P63mc Ru7B3(10-10) on I4/mmm TiAl3(101) was studied in r2SCAN+rVV10, where its work per unit area to separate the interface into two free surfaces equals 4.88 J/m^2, its smallest cross-interface atomic separation equals 2.28 Å and its contact potential difference equals 0.33 eV.

Within r2SCAN+rVV10, Cu(111) on ZrO2(111) (baddeleyite structure) (remark: this method failed a lab check: a work of adhesion's change between two substrates) is found to have a reversible work per unit area to separate the interface into two free surfaces of 0.99 J/m^2, an adhesion energy Wad (capped at twice the metal's surface energy) of 0.99 J/m^2 and an equilibrium wetting angle θeq of 118 °. When Cu on ZrO2 is measured, the work of adhesion is 0.65 J/m² (liquid metal).